Calculated properties

formula, space group, theory, result
ScCuTe₂, R-3m, MACE-MPA-0 (machine-learned potential), unit cell volume (hexagonal axes) 294.1 Å³; number of atoms in the cell 12
Ti2Mo, P-3m1, GGA-PBE, unit cell volume (3 atoms) 48.93 Å³
TaNb₃Sb₄, Pmm2, PET-OMAD-S (machine-learned potential), unit-cell volume (8 atoms) 166.0 Å³
RbGaAsH, P6₃mc, r²SCAN, volume of the unit cell 184.6 Å³; number of atoms in the cell 8
TaNb₅C₆, P-6, MACE-MPA-0 (machine-learned potential), cell volume 149.4 Å³; number of formula units Z 1
ReSSe, P-1, PET-OMat-S+D3(BJ) (machine-learned potential), unit cell volume 230.0 Å³; number of atoms in the cell 12; volume per atom 19.16 Å³
BaCaS₂, R-3m, DFT-LDA, "cell volume (hexagonal axes, 12 atoms) 313.8 Å³; volume per atom 26.15 Å³"
ZnInAlO₄, Imma, PET-MAD-S 1.6 (machine-learned potential), unit cell volume 309.1 Å³; number of formula units Z 4; volume per atom 11.04 Å³
Ag₂SiTe₃, Cm, r²SCAN, unit-cell volume 740.6 Å³; number of atoms in the cell 24
SbAsS₃, P-1, r²SCAN, conventional cell volume (Z = 2) 293.5 Å³; volume per atom 29.35 Å³
TaV₂C₂As₂, P-3m1, GGA-PBEsol, volume of the unit cell 89.04 Å³; number of formula units Z 1
IrAu, Pm-3m, SevenNet-0 (machine-learned potential), unit-cell volume 32.37 Å³; number of formula units Z 1; volume per atom 16.18 Å³
Rh6Al2B, Fm-3m, r²SCAN, volume of the conventional unit cell 475.4 Å³; number of atoms in the cell 36
CuAg₃Nb₄O₁₂, P1, r²SCAN, unit cell volume (Z = 1) 238.6 Å³; volume per atom 11.93 Å³
Cs₄NiO₂Br₃, P-1, r2SCAN+U, unit cell volume (Z = 2) 748.0 Å³
RbNb(PO₄)₂, C2/m, HSE, conventional cell volume 394.1 Å³; number of atoms in the cell 24; volume per atom 16.42 Å³
SrPdO3, P63mc, r2SCAN+D3(BJ), volume of the conventional unit cell 136.9 Å³; number of atoms in the cell 10
SiO2, P6222, PBE+D3, volume of the conventional unit cell 124.6 Å³; number of formula units Z 3; volume per atom 13.84 Å³
pseudobrookite-type MgTi₂O₅, -, GGA-PBEsol, unit cell volume 362.0 Å³; number of formula units Z 4
WTa2Ru5, Fmm2, HSE, cell volume V 472.0 Å³; number of atoms in the cell 32
ScHfTi₄, P-6, PET-OMAD-S (machine-learned potential), cell volume V (Z = 1) 111.1 Å³
TlLuTe2, R-3m, GGA-PBEsol, unit cell volume (hexagonal axes) 384.5 Å³; number of atoms in the cell 12
Rb₃HgNp₂O₉, P-3m1, r²SCAN, volume of the conventional unit cell 241.9 Å³; number of atoms in the cell 15
Gd2Rh2Cd, Immm, r²SCAN, unit cell volume 213.9 Å³; number of formula units Z 2